Q: What does r²SCAN give for Mo2 Nb1 V1 W4 in P-4m2?
A: The worst-axis resistivity scaling figure of merit ρ0 × λ is 9.54 ×10⁻¹⁶ Ω m².

Q: What does r²SCAN give for Ag5 As1 S5 in C2/m?
A: The volume-normalized absorption cross section of a small nanosphere in water (400–700 nm) is 16 μm²/μm³ and the volume-normalized absorption cross section of a small nanosphere in water (700–1350 nm) is 13 μm²/μm³.

Q: What does r²SCAN give for ordered Ba0.5Ca0.5ZnIn in P-3m1?
A: The reflectance at 450 nm is 50 %, the reflectance at 550 nm is 59 %, the reflectance at 633 nm is 58 % and the reflectance at 650 nm is 57 %.

Q: What does r²SCAN+rVV10 give for As1 Cs3 in P63cm?
A: The bulk/shear modulus ratio is 2.03, the speed of sound (longitudinal) is 2.08 km s⁻¹, the transverse sound velocity is 1.13 km s⁻¹, the average speed of sound is 1.26 km s⁻¹, the characteristic Debye temperature Θ is 105 K and the glass limit of κ_lat is 0.19 W m-1 K-1.

Q: What does the study of adsorption in HSE06 (starting from r²SCAN's structures) give for the (0001) face of pyrophanite (MnTiO3)?
A: The adsorption energy E_ads of H at the HSE06 level is 0.88 eV.

Q: What does r²SCAN give for Am1 Br1 F1 in P4/nmm?
A: The magnetization M is 0.00 μB per atom.

Q: What does r²SCAN+rVV10 give for R-3m CdCl2(0001) grown on C2/c BiO2(111)?
A: The work of separation W_sep is 0.311 J/m2, the d_min (film–substrate) is 3.01 Å and the dipole potential step across the interface is -0.369 eV.

Task: estimate the HSE06+BSE result for bromoform (CHBr3) in P63 (pressure: 4.5 GPa).
Answer: binding energy Eb of the lowest-energy direct exciton 1.032 eV, spectral position of the lowest-energy bright exciton 4.094 eV and refractive index at λ = 589 nm from the Bethe–Salpeter equation 2.182

Q: What does r²SCAN+rVV10 shifted to the HSE06 gap give for S1 Se1 Sn1 in Pmn21?
A: The calculated excess of the optical onset over the energy gap is 0.65 eV, the absorption threshold for vertical transitions at α = 10 μm⁻¹ is 2.57 eV, the optical absorption coefficient for vertical transitions at a wavelength of 589 nm is 1.6 per μm and the limiting efficiency of a 0.5-micrometre-thick solar cell based on the direct absorption spectrum is 16.5 %.

Q: What does r²SCAN+rVV10 give for an Al(001) coating on LaInO3(001) (remark: this method failed its lab check)?
A: The work of separation W_sep is 1.82 J/m2, the interfacial work of adhesion (bounded above by 2γ of the metal) is 1.82 J/m2 and the contact angle is 59 degrees.

Q: What does r²SCAN + spin-orbit coupling give for CdSe in R3m (remark: The undoped crystal's own electrons and holes change the coefficient by 10 μV/K or more up to 10¹⁸ per cm³ at 900 K, and the second set's often at heavier doping and lower temperature too. Those values hang on the gap, and on giving electrons and holes the same relaxation time. r2SCAN usually makes a gap too narrow. HSE06 gives these bands a gap of 1.44 eV)?
A: The ratio of electrical conductivity to relaxation time at 600 K without doping is 0.00024 ×10¹⁸ per Ω m s and the ratio of electrical conductivity to relaxation time at 900 K without doping is 0.011 ×10¹⁸ per Ω m s.

Task: estimate the r²SCAN + spin-orbit coupling result for negative charge carriers (e⁻) in H3 La1 in Fm-3m (remark: The undoped crystal's own electrons and holes change the coefficient by 10 μV/K or more up to 10¹⁹ per cm³ at 300 K, up to 10²⁰ at 600 K and up to 10²⁰ at 900 K, and the second set's often at heavier doping and lower temperature too. Those values, of which some even have their sign reversed, hang on the gap, and on giving electrons and holes the same relaxation time. r2SCAN usually makes a gap too narrow. HSE06 gives these bands a gap of 0.21 eV).
Answer: maximum power factor per unit relaxation time (PF/τ) for Seebeck magnitudes ≥ 100 μV/K at 300 K 26 ×10¹⁰ W/(m K² s)

Task: estimate the r²SCAN result for MnNi7 in Fm-3m.
Answer: C11 286 GPa, C12 163 GPa and C44 144 GPa

Task: estimate the r²SCAN result for B4 Fe1 Gd1 in Pbam.
Answer: magnetization M 0.91 μB per atom

Task: estimate the r²SCAN result for Ca1 Ge3 Ir1 in I4mm.
Answer: N_3d(EF) of Ca in states/(eV·Ca atom) 0.19, N_5d(EF) of Ir in states/(eV·Ir atom) 0.36, N_4s(EF) of Ge in states/(eV·Ge atom) 0.047 and N_4p(EF) of Ge in states/(eV·Ge atom) 0.26

Q: What does r²SCAN give for Ni1 Pd2 Sb4 in C2/m?
A: The Drude plasma frequency is 5.55 eV, the r.m.s. Fermi speed is 7.72 ×10⁵ m/s, the interconnect figure of merit ρλ is 13.3 ×10⁻¹⁶ Ω m², the lowest plasma frequency ωp is 4.52 eV, the max. plasma freq. is 6.23 eV and the product of resistivity and electron mean free path along the most favourable axis is 10.9 ×10⁻¹⁶ Ω m².

Q: What does r²SCAN give for Co1 La1 Ni1 O6 Sr1 in I-4 (remark: the magnetic order is undecided)?
A: The maximum local magnetic moment is 2.56 Bohr magnetons and the μ_0M_s is 0.00 T.

Q: What does LDA give for Cd1 Pt3 Sb4 Sr2 in P-4m2?
A: The density of electronic states g(E) within roughly 0.2 eV on either side of the Fermi level is 0.290 states/eV per atom.

Task: estimate the PET-OMat-S (machine-learned potential) result for Au1 In1 Pd1 in Imma.
Answer: minimum optical phonon frequency ω_min at the Γ point (imaginary modes negative) 27.38 cm⁻¹

Task: estimate the r²SCAN+U result for NiTeO4 in P-421m.
Answer: E(lowest non-altermagnetic order) − E(lowest altermagnetic order) -7.6 meV per magnetic atom

Q: What does r²SCAN+SOC give for Ca1 Ge2 Pt2 in I4/mmm?
A: The calculated energy band gap is 0.00 eV.

Q: What does r²SCAN give for PrMgNi4 in F-43m?
A: The maximum phonon wavenumber is 266 cm⁻¹, the average phonon frequency ⟨ω⟩ is 171 cm⁻¹, the Debye temperature θD from the average phonon frequency is 328 K, the largest phonon band gap is 9 cm⁻¹, the ZPE is 31.8 meV atom⁻¹ and the gravimetric heat capacity at constant volume (298 K) is 0.352 J g⁻¹ K⁻¹.

Q: What does r²SCAN give for Au2 Sr1 Zn3 in P6/mmm?
A: The volume-normalized absorption cross section of a small nanosphere in water (400–700 nm) is 26 μm²/μm³ and the volume-normalized absorption cross section of a small nanosphere in water (700–1350 nm) is 3.2 μm²/μm³.

Task: estimate the EV93 result for At1 Ba2 O6 Rb1 in R-3.
Answer: average high-frequency dielectric constant 3.527, long-wavelength index of refraction (isotropic average) 1.878 and birefringence n∥ − n⊥ relative to the optic axis -0.002

Task: estimate the PBEsol result for K1 Mn1 Te2 in I-4m2.
Answer: minimum optical phonon frequency ω_min at the Γ point (imaginary modes negative) 50.96 cm⁻¹

Q: What does r²SCAN+U give for RbPbCrF6 in P3?
A: The Nv at 300 K is 8.1e+20 cm^-3, the E(VB) − E(VB−1) in the spin channel of the valence-band maximum is 0.02 eV and the energy distance to the opposite-spin VBM is 1.73 eV.

Q: What does PBEsol give for Fe1 Mg5 Zr6 in Immm?
A: The K0 is 66 GPa.

Task: estimate the r²SCAN+rVV10 result for the B1 Se1 (0001) surface in P63/mmc.
Answer: surface semi-local DFT ionization potential (IP) 4.94 eV and E_vac − E_CBM (semilocal DFT) 3.42 eV

Q: What does PBEsol give for the Rh1 Sn1 (0001) surface in P-62m?
A: The specific surface energy is 1.41 J/m2.

Q: What does r²SCAN give for Cu1 Sb3 Ti2 in P-4m2?
A: The abs(CQ) for Cu is 10.2 MHz and the highest Cu NQR frequency is 5.11 MHz.

Task: estimate the r²SCAN result for Zn3In2O6 in R3m.
Answer: K0 151 GPa

Q: What does PBEsol give for RbLi2BiCl6 in R-3 (remark: without LO-TO splitting)?
A: The top zone-centre optical mode is 296 cm⁻¹.